Simulation summary

Au2Pd3Ca in No. 191
functional: DFT (r2SCAN)
OOH adsorption energy (r2SCAN): 2.36 eV
r2SCAN adsorption energy difference (OH minus OOH): -3.39 eV